Computed values

germanium monotelluride (#166) by r²SCAN+rVV10 => Te 5p-band center vs. EF (occupied states) -3.61 eV
MnInSn2Se4 (P2/m) by r²SCAN+rVV10 => Sn 5s-band center vs. EF (occupied states) -6.52 eV, tin 5p occupation number per atom 1.7, selenium 4p occupation number per atom 4.6, Se 4p-band center vs. EF (occupied states) -3.85 eV